gadolinium zirconium oxide (Gd₂ZrO₅) (Pnma), temperature: 300 by Boltzmann equation in the hybrid HSE06 -> mean width of the phonons, as a share of their frequency, at 300 K by the Boltzmann equation in HSE06 2.79 %, share of the lattice thermal conductivity that is tunnelling between modes at 300 K by the Boltzmann equation in HSE06 10.22 %